{"compound": "La3Pd4Si4", "space_group": "Immm, #71", "method": "r2SCAN meta-GGA", "stiffness matrix element C11 [GPa]": 135, "stiffness matrix element C12 [GPa]": 76.0, "stiffness matrix element C13 [GPa]": 89.9, "stiffness matrix element C22 [GPa]": 168, "stiffness matrix element C23 [GPa]": 91.1, "stiffness matrix element C33 [GPa]": 180}
{"compound": "Cs3MnH5", "space_group": "I4/mcm, #140", "method": "r2SCAN meta-GGA", "stiffness matrix element C11 [GPa]": 20.3, "stiffness matrix element C12 [GPa]": 7.2, "stiffness matrix element C13 [GPa]": 8.2, "stiffness matrix element C33 [GPa]": 25.4, "stiffness matrix element C44 [GPa]": 9.7, "stiffness matrix element C66 [GPa]": 9.1}
{"compound": "Hf5Ru6In", "space_group": "Immm, #71", "method": "r2SCAN meta-GGA", "stiffness matrix element C11 [GPa]": 341, "stiffness matrix element C12 [GPa]": 123, "stiffness matrix element C13 [GPa]": 159, "stiffness matrix element C22 [GPa]": 378, "stiffness matrix element C23 [GPa]": 124, "stiffness matrix element C33 [GPa]": 341}
{"compound": "CuAlS2", "space_group": "P-4m2", "method": "r2SCAN meta-GGA", "stiffness matrix element C11 [GPa]": 158, "stiffness matrix element C12 [GPa]": 44.4, "stiffness matrix element C13 [GPa]": 71.6, "stiffness matrix element C33 [GPa]": 117, "stiffness matrix element C44 [GPa]": 49.5, "stiffness matrix element C66 [GPa]": 21.8}
{"compound": "CaZr4S8", "space_group": "C2/m", "method": "r2SCAN meta-GGA", "stiffness matrix element C44 [GPa]": 14.1, "stiffness matrix element C55 [GPa]": 15.7, "stiffness matrix element C66 [GPa]": 43.1, "stiffness matrix element C15 [GPa]": 0.6, "stiffness matrix element C25 [GPa]": -1.3, "stiffness matrix element C35 [GPa]": 1.6}
{"compound": "MgIrF6", "space_group": "R-3, #148", "method": "r2SCAN meta-GGA", "stiffness matrix element C15 [GPa]": 2.8}
{"compound": "Hf2Co2Sn", "space_group": "Cmmm, #65", "method": "r2SCAN meta-GGA", "stiffness matrix element C44 [GPa]": 48.9, "stiffness matrix element C55 [GPa]": 66.7, "stiffness matrix element C66 [GPa]": 63.0}
{"compound": "Eu4OBr6", "space_group": "P63mc, #186", "method": "r2SCAN+rVV10 and HSE06", "stiffness matrix element C11 [GPa]": 62.9, "stiffness matrix element C12 [GPa]": 29.6, "stiffness matrix element C13 [GPa]": 25.4, "stiffness matrix element C33 [GPa]": 56.5, "stiffness matrix element C44 [GPa]": 14.0}
{"compound": "In3SnBr5", "space_group": "P212121, #19", "method": "r2SCAN+rVV10", "stiffness matrix element C11 [GPa]": 30.4, "stiffness matrix element C12 [GPa]": 18.7, "stiffness matrix element C13 [GPa]": 16.2, "stiffness matrix element C22 [GPa]": 25.7, "stiffness matrix element C23 [GPa]": 15.5, "stiffness matrix element C33 [GPa]": 32.2}
{"compound": "La2RuZn6", "space_group": "C2/m, #12", "method": "r2SCAN meta-GGA", "stiffness matrix element C11 [GPa]": 85.4, "stiffness matrix element C12 [GPa]": 26.0, "stiffness matrix element C13 [GPa]": 72.9, "stiffness matrix element C22 [GPa]": 128, "stiffness matrix element C23 [GPa]": 77.9, "stiffness matrix element C33 [GPa]": 106}
{"compound": "Zr10GaSb6", "space_group": "P-31m, #162", "method": "r2SCAN meta-GGA", "stiffness matrix element C11 [GPa]": 219, "stiffness matrix element C12 [GPa]": 86.4, "stiffness matrix element C13 [GPa]": 57.2, "stiffness matrix element C33 [GPa]": 233, "stiffness matrix element C44 [GPa]": 51.3, "stiffness matrix element C15 [GPa]": 16.0}
{"compound": "C5H15NO6P2", "space_group": "P-1", "method": "r2SCAN+rVV10", "stiffness matrix element C11 [GPa]": 42.2, "stiffness matrix element C12 [GPa]": 3.0, "stiffness matrix element C13 [GPa]": 9.1, "stiffness matrix element C22 [GPa]": 38.1, "stiffness matrix element C23 [GPa]": 9.8, "stiffness matrix element C33 [GPa]": 23.6}
{"compound": "DyCd2", "space_group": "P6/mmm, #191", "method": "r2SCAN meta-GGA", "stiffness matrix element C11 [GPa]": 134, "stiffness matrix element C12 [GPa]": 42.1, "stiffness matrix element C13 [GPa]": 40.9, "stiffness matrix element C33 [GPa]": 71.8, "stiffness matrix element C44 [GPa]": 31.5}
{"compound": "Sc9GaAl2", "space_group": "P4/mmm, #123", "method": "r2SCAN meta-GGA", "stiffness matrix element C11 [GPa]": 113, "stiffness matrix element C12 [GPa]": 41.7, "stiffness matrix element C13 [GPa]": 41.2, "stiffness matrix element C33 [GPa]": 114, "stiffness matrix element C44 [GPa]": 52.5, "stiffness matrix element C66 [GPa]": 52.7}
{"compound": "Ag2ZnPdF6", "space_group": "P21/c, #14", "method": "r2SCAN meta-GGA", "stiffness matrix element C11 [GPa]": 99.8, "stiffness matrix element C12 [GPa]": 71.8, "stiffness matrix element C13 [GPa]": 63.2, "stiffness matrix element C22 [GPa]": 99.2, "stiffness matrix element C23 [GPa]": 53.3, "stiffness matrix element C33 [GPa]": 80.6}
{"compound": "ZnInGaTe2S2", "space_group": "C2, #5", "method": "r2SCAN+rVV10", "stiffness matrix element C46 [GPa]": 0.9}
{"compound": "DySBr", "space_group": "Pmmn, #59", "method": "r2SCAN+rVV10", "stiffness matrix element C11 [GPa]": 80.6, "stiffness matrix element C12 [GPa]": 23.8, "stiffness matrix element C13 [GPa]": 12.2, "stiffness matrix element C22 [GPa]": 121, "stiffness matrix element C23 [GPa]": 13.9, "stiffness matrix element C33 [GPa]": 18.3}
{"compound": "V3O2F5", "space_group": "Immm, #71", "method": "r2SCAN+U", "stiffness matrix element C44 [GPa]": 7.7, "stiffness matrix element C55 [GPa]": 5.2, "stiffness matrix element C66 [GPa]": 37.8}
{"compound": "YMg6Al", "space_group": "Amm2, #38", "method": "r2SCAN meta-GGA", "remark": "elastically unstable", "stiffness matrix element C11 [GPa]": 86.1, "stiffness matrix element C12 [GPa]": 14.5, "stiffness matrix element C13 [GPa]": 27.5, "stiffness matrix element C22 [GPa]": 97.0, "stiffness matrix element C23 [GPa]": 30.9, "stiffness matrix element C33 [GPa]": 67.7}
{"compound": "ZrTeS", "space_group": "C2/m", "method": "r2SCAN+rVV10", "stiffness matrix element C11 [GPa]": 34.5, "stiffness matrix element C12 [GPa]": 13.5, "stiffness matrix element C13 [GPa]": 16.6, "stiffness matrix element C22 [GPa]": 94.6, "stiffness matrix element C23 [GPa]": 15.8, "stiffness matrix element C33 [GPa]": 81.9}
{"compound": "Fe2IrPd2Pt2", "space_group": "C2/m, #12", "method": "r2SCAN meta-GGA", "stiffness matrix element C11 [GPa]": 325, "stiffness matrix element C12 [GPa]": 192, "stiffness matrix element C13 [GPa]": 145, "stiffness matrix element C22 [GPa]": 281, "stiffness matrix element C23 [GPa]": 184, "stiffness matrix element C33 [GPa]": 323}
{"compound": "Y3BC3", "space_group": "Cmcm, #63", "method": "r2SCAN meta-GGA", "stiffness matrix element C11 [GPa]": 250, "stiffness matrix element C12 [GPa]": 57.2, "stiffness matrix element C13 [GPa]": 48.9, "stiffness matrix element C22 [GPa]": 234, "stiffness matrix element C23 [GPa]": 100, "stiffness matrix element C33 [GPa]": 204}
{"compound": "MgZnTe2", "space_group": "Pmn21, #31", "method": "r2SCAN+rVV10", "stiffness matrix element C11 [GPa]": 72.5, "stiffness matrix element C12 [GPa]": 23.3, "stiffness matrix element C13 [GPa]": 35.8, "stiffness matrix element C22 [GPa]": 73.6, "stiffness matrix element C23 [GPa]": 38.7, "stiffness matrix element C33 [GPa]": 59.8}
{"compound": "CaSn(SO4)2", "space_group": "P-3m1, #164", "method": "r2SCAN meta-GGA", "stiffness matrix element C11 [GPa]": 96.9, "stiffness matrix element C12 [GPa]": 51.8, "stiffness matrix element C13 [GPa]": 47.0, "stiffness matrix element C33 [GPa]": 102, "stiffness matrix element C44 [GPa]": 21.3, "stiffness matrix element C14 [GPa]": 15.7}